Calculations on Ca8LaPd6 (space group R-3) with r2SCAN meta-GGA yield an ε′(633 nm) of -5.9 and an Im(ε) at 633 nm of 10.

Calculations on PdAuSb4 (space group P21/c) with r2SCAN meta-GGA yield an ε′(633 nm) of -0.04 and an Im(ε) at 633 nm of 35.